DFT results

[RPBE] Mo₃BaSe₃(101̄0) surface (space group P6₃/m, hexagonal): O adsorption energy (RPBE) = -1.11 eV, adsorption energy of CO calculated with the RPBE functional = -0.37 eV, E_ads(O) − E_ads(CO) (RPBE) = -0.75 eV